With PBEsol+SOC, we obtain for CoPtRh2 (I-4m2, #119) a near-Fermi-level density of states (DOS, window half-width ≈ 0.2 eV) of 1.438 states/eV per atom, a largest atomic spin magnetic moment of 1.811 Bohr magnetons and a maximum absolute m_orb over all atomic sites of 0.100 Bohr magnetons.